DFT results

Task: estimate the r²SCAN+rVV10 result for the (210) Cd4HgS5 surface in I-4, #82.
Answer: surface energy γ 0.54 J/m^2